Calculated properties

HSE06 hybrid DFT gives CsNaO (#129) a ρ_calc of 4.243 g/cm³, a mean nearest-neighbor separation of 2.604 Å, an a-axis lattice constant of 3.919 Å, a lattice parameter c of 8.759 Å and a mean first-shell distance ⟨R⟩ for the Cs site of 3.079 Å.
r2SCAN meta-GGA predicts that PdCu3Ga3 (#176) has a spectral position of the reflectivity minimum of 620 nm and a reflectivity at the dip wavelength of 55 %.
r2SCAN+rVV10 predicts that La6SnBi2Te3 (#12) has a minimum La–Sn interatomic distance of 3.20 Å, a minimum La–Bi interatomic distance of 3.26 Å and a minimum La–Te interatomic distance of 3.28 Å.
r2SCAN with spin–orbit coupling predicts that holes in Ba2TaN3 (C2/c) has an absolute Seebeck coefficient S(T = 300 K) at doping level N = 1e+18 cm⁻³ of 700 μV/K, an absolute Seebeck coefficient S(T = 300 K) at doping level N = 1e+19 cm⁻³ of 502 μV/K, an absolute Seebeck coefficient S(T = 300 K) at doping level N = 1e+20 cm⁻³ of 307 μV/K and an absolute Seebeck coefficient S(T = 300 K) at doping level N = 1e+21 cm⁻³ of 129 μV/K.
r2SCAN with HSE06 band edges gives a MgY/AlGaN2 (000-1) stack (remark: this method failed its lab check) a Schottky barrier Φn of 1.64 eV and a Schottky barrier Φp of 2.54 eV.
r2SCAN meta-GGA predicts that Sc2Hf4Ga3N3 (#15) has a Sc 3d contribution to N(EF) in states per eV per Sc atom of 0.37, a Hf 5d contribution to N(EF) in states per eV per Hf atom of 0.38, a Ga 4s contribution to N(EF) in states per eV per Ga atom of 0.019, a Ga 4p contribution to N(EF) in states per eV per Ga atom of 0.14 and a N 2p contribution to N(EF) in states per eV per N atom of 0.028.
r2SCAN+rVV10 gives I-43m Li3NbO4 (100) covered by Fm-3m Cu (100) a shortest nearest-neighbor distance across the interface of 2.17 Å and a potential step due to the interface dipole of 1.35 eV.
r2SCAN shifted to the HSE06 gap predicts that CuMg(SeO4)2 (#14) has a threshold energy for direct absorption of 1 per micrometer of 4.29 eV, a theoretical absorption onset energy minus bandgap of 0.08 eV, a threshold energy for direct absorption of 10 per micrometer of 4.41 eV, a direct optical absorption coefficient α at λ = 589 nm of 0.00 per μm and an ideal solar conversion efficiency of a 0.5 micron thick PV cell without phonon-assisted absorption of 0.0 %.